{"formula": "Hf4Ta4MnRu7", "sg": "P-43m, #215", "xc": "DFT (r2SCAN)", "conventional cell volume (Z = 1) [Å³]": 256.6}
{"formula": "Hf3Zr3PtNi", "sg": "R3, #146", "xc": "r²SCAN+rVV10", "conventional cell volume (hexagonal axes, Z = 3) [Å³]": 462.5}
{"formula": "HfMoW2O10", "sg": "Cm, #8", "xc": "DFT-PBEsol", "conventional cell volume (Z = 2) [Å³]": 380.4, "volume per atom [Å³]": 13.59}
{"formula": "Cs2BaCdAs2", "sg": "P-4m2", "xc": "SevenNet-0 (machine-learned potential)", "remark": "doubtful: it relaxed to a cell whose proportions differ from the given one's by over 8%", "conventional cell volume (6 atoms) [Å³]": 235.2}
{"formula": "SrZrO3", "sg": "Pnma", "xc": "rigid-ion Morse (force field)", "conventional cell volume [Å³]": 280.5, "number of atoms in the cell": 20}
{"formula": "Dy6Ni2Sn", "sg": "Immm, #71", "xc": "r²SCAN+rVV10", "conventional cell volume [Å³]": 890.6, "number of formula units Z": 4}
{"formula": "AlW7", "sg": "P4/mmm, #123", "xc": "DFT (r2SCAN)", "conventional cell volume [Å³]": 126.3, "number of atoms in the cell": 8}
{"formula": "Y2Pt2Te5", "sg": "C2/m, #12", "xc": "r²SCAN+rVV10", "conventional cell volume (Z = 16) [Å³]": 4242, "volume per atom [Å³]": 29.46}
{"formula": "Na3In2P3", "sg": "Cmc2_1, #36", "xc": "r²SCAN+rVV10", "conventional cell volume [Å³]": 724.2, "number of atoms in the cell": 32}
{"formula": "Si2Te", "sg": "I-42m, #121", "xc": "r²SCAN+rVV10", "conventional cell volume (Z = 8) [Å³]": 621.1}
{"formula": "AlBN2", "sg": "P-6m2, #187", "xc": "PBE+D3(BJ)", "conventional cell volume (4 atoms) [Å³]": 52.52}
{"formula": "V2NbIr3", "sg": "P4/mmm, #123", "xc": "DFT (r2SCAN)", "conventional cell volume [Å³]": 86.12, "number of atoms in the cell": 6, "volume per atom [Å³]": 14.35}
{"formula": "NASICON-type CsHf2(PO4)3", "xc": "DFT (r2SCAN)", "conventional cell volume (hexagonal axes) [Å³]": 1589, "number of formula units Z": 6}
{"formula": "MgPdPt2O6", "sg": "Cmmm", "xc": "DFT (r2SCAN)", "conventional cell volume (20 atoms) [Å³]": 222.6, "volume per atom [Å³]": 11.13}
{"formula": "ReNi2", "sg": "Cmcm, #63", "xc": "hybrid DFT (HSE06)", "conventional cell volume [Å³]": 139.9, "number of formula units Z": 4}
{"formula": "Ti3As", "sg": "Pm-3n, #223", "xc": "DFT (r2SCAN)", "conventional cell volume (Z = 2) [Å³]": 125.6, "volume per atom [Å³]": 15.70}